DFT results

Q: What does CHGNet 0.3.0 (machine-learned potential) give for YSn₃ (space group Pm3̄m)?
A: The unit cell volume is 104.7 Å³ and the number of formula units Z is 1.

Task: estimate the GGA-PBE result for Zr₂V₃Co (space group P6₃/mmc).
Answer: unit cell volume 191.3 Å³ and number of formula units Z 2

Task: estimate the LDA result for ZrSnSe₂Te₂ (space group P2/m).
Answer: unit cell volume 166.3 Å³ and number of formula units Z 1

Task: estimate the GGA-PBEsol result for Ga₂ScAlO₆ (space group P4/mmm).
Answer: conventional cell volume 113.9 Å³, number of atoms in the cell 10 and volume per atom 11.39 Å³

Q: What does r2SCAN+rVV10 give for C₁₁H₁₄O₃S₂ (space group P2₁)?
A: The unit cell volume (Z = 2) is 584.4 Å³ and the volume per atom is 9.740 Å³.

Q: What does r²SCAN give for ScHfRhCu (space group F4̄3m)?
A: The unit cell volume is 270.7 Å³, the number of formula units Z is 4 and the volume per atom is 16.92 Å³.

Q: What does AM05 give for Heusler Ru₂HfSn (space group Fm3̄m)?
A: The cell volume (16 atoms) is 257.1 Å³.

Q: What does r2SCAN+SOC give for Sc₂TeS (space group R3m)?
A: The unit cell volume (hexagonal axes) is 253.4 Å³ and the number of formula units Z is 3.